Simulation summary

gallium phosphide (GaP), beryllium hopping between interstitial positions, zinc-blende, q = +2 / r²SCAN / migration energy Em for 3D transport: 0.97 eV
Si (space group Fd-3m), vacancy-mediated gallium diffusion on the silicon sublattice, diamond-cubic, q = -1, unpaired electrons: 2 / HSE / migration barrier for 3D percolation: 1.37 eV / energy of the highest saddle point for an impurity jump: 0.22 eV
hafnium oxide (HfO2) (space group P2_1/c), arsenic hopping between interstitial positions, monoclinic, q = -1 / HSE / energy barrier for migration within the (1 0 0) plane: 1.75 eV
SiC (space group P6_3mc), vacancy-mediated selenium diffusion on the silicon sublattice, 4H, q = +1, unpaired electrons: 1 / r²SCAN / energy barrier for migration within the (0 0 1) plane: 6.00 eV / energy of the highest saddle point for an impurity jump: 5.65 eV
Si3N4, silver hopping between interstitial positions, β-phase, q = +1 / RPA+ on HSE06's orbitals (remark: this method missed its lab check) / migration barrier along [0 0 1]: 0.07 eV
gallium nitride (GaN) (space group P6_3mc), calcium hopping between interstitial positions, wurtzite, q = +2 / r²SCAN / energy barrier for migration within the (0 0 1) plane: 1.31 eV / 3D migration energy Em (upper bound): 1.91 eV